We ran PBEsol on AgCu5AlSn (R3m) and found that its volume of the conventional unit cell (hexagonal axes, 24 atoms) is 333.7 Å³.
When tetragonal Ca2MgAg4Zn3 (P-4m2, No. 115) is calculated with r2SCAN, the volume of the conventional unit cell is 207.3 Å³ and the number of atoms in the cell is 10.
When monoclinic MgZn4SeS2Te2 (Cm, No. 8) is calculated with HSE06, the volume of the conventional unit cell (20 atoms) is 492.6 Å³.
We ran SevenNet-0 (machine-learned potential) on orthorhombic Ru11Mo (Pmm2, No. 25) and found that its volume of the conventional unit cell (Z = 1) is 170.0 Å³ and its volume per atom is 14.17 Å³.